Simulation summary

compound & symmetry & functional & result \\
\hline
Cd$_4$AuPdLi$_2$ & P4/mmm, no. 123 & r2SCAN & Pd 4d partial density of states at the Fermi level per eV per Pd atom 0.15; Au 5d partial density of states at the Fermi level per eV per Au atom 0.049; Cd 4d partial density of states at the Fermi level per eV per Cd atom 0.005 \\
Cu$_2$Pd$_9$Nb & P4/mmm, no. 123 & r2SCAN & Nb 4d partial density of states at the Fermi level per eV per Nb atom 1.08; Pd 4d partial density of states at the Fermi level per eV per Pd atom 0.88; Cu 3d partial density of states at the Fermi level per eV per Cu atom 0.32 \\